First-principles data

C3H5KN2O5 (Pnnm, #58) by r2SCAN+rVV10 => convex hull distance ΔE_hull 56 meV per atom, cohesive energy of the solid 4.72 eV per atom, theoretical density 1.97 g/cm³
Y2PaRu2 (Immm, #71) by r2SCAN meta-GGA => calculated electronic band gap 0.00 eV
SnAs4Te7 (P-3m1, #164) by HSE06 hybrid DFT => calculated direct gap E_g^dir 0.46 eV, calculated E_g (with SOC) 0.14 eV, calculated lowest direct bandgap including spin-orbit interaction 0.28 eV
ScCoSi2 (Pnma, #62) by r2SCAN meta-GGA => cell volume per atom 13.8 Å^3/atom
ordered K0.5Rb0.5UO3 (Fm-3m, #225) by DFT-LDA => highest spin moment of any atom 0.947 Bohr magnetons
Rb6O2Se (C2/m, #12) by r2SCAN+rVV10 => conduction-band effective mass 0.41 m_e
Ti2CrNi (P4/mmm, #123) by r2SCAN meta-GGA => μ_Ti -0.35 Bohr magnetons, μ_Cr 1.52 Bohr magnetons, μ_Ni -0.12 Bohr magnetons
InBiTe2 (R-3m) by HSE06 hybrid DFT => Voigt–Reuss–Hill shear modulus 21.84 GPa, E_Hill 53.04 GPa, elastic constant C11 66.99 GPa, elastic constant C12 14.62 GPa, elastic constant C13 20.95 GPa, elastic constant C33 38.11 GPa
Nb3C (Pmmn, #59), interstitial P (P_i) by r2SCAN meta-GGA (remark: with one C atom pushed out of its site, with the framework broken) => binding energy E_b of one inserted P atom -0.33 eV
ordered AgIn0.5Ga0.5Te2 (I-42m, #121) by r2SCAN+rVV10 => occupied Ga 4s band center relative to the valence band maximum -7.42 eV, number of 4p electrons per gallium atom in filled states 1.9, number of 5s electrons per tellurium atom in filled states 1.7, occupied Te 5s band center relative to the valence band maximum -11.50 eV, number of 5p electrons per tellurium atom in filled states 4.5, occupied Te 5p band center relative to the valence band maximum -2.85 eV
C13H8AgF3N2O3S2 (P-1, #2) by r2SCAN + spin-orbit coupling => valence-band spin splitting 0.00 meV, linear-in-k valence-band spin-splitting parameter 0.00 eV Å, conduction-band spin splitting Δ_c 0.00 meV, linear spin-splitting coefficient of the conduction band 0.00 eV Å
AgCuPO4 (P21/c), at 300 K by r2SCAN meta-GGA => median phonon mean free path for heat conduction 5.1 nm, median v_g (heat carriers) 1.8 km s⁻¹, κ-weighted median phonon relaxation time 3.3 ps
Hf3O3N2 (Cm, #8), mobile electrons by HSE06 + spin-orbit coupling => Seebeck coefficient (1e+18 cm⁻³ doping, 600 K) -658 uV/K, Seebeck coefficient (1e+19 cm⁻³ doping, 600 K) -460 uV/K, Seebeck coefficient (1e+20 cm⁻³ doping, 600 K) -262 uV/K, Seebeck coefficient (1e+21 cm⁻³ doping, 600 K) -80 uV/K
ordered AgTe0.5S1.5 (Cc, #9), Nb replacing Te (Nb_Te) by r2SCAN with HSE06 band edges => (+/0) donor level above the valence band 0.99 eV, (+/0) donor level below the conduction band 1.29 eV, (0/-) acceptor level above the valence band 1.42 eV, (0/-) acceptor level below the conduction band 0.85 eV
Rb4Ca3Cl10 (I4/mmm) by r2SCAN+rVV10 => convex hull distance ΔE_hull 21 meV per atom, cohesive energy of the solid 3.94 eV per atom, theoretical density 2.56 g/cm³
Tb5Ru19P12 (P-62m, #189), neutral Tb vacancy defect (Vac_Tb), at (0.18, 0, 0.5), Wyckoff 3g, in the Tb-rich regime by r2SCAN meta-GGA => unrelaxed defect formation energy 4.82 eV, change in total magnetization ΔM (4f moments not counted) 0.0 Bohr magnetons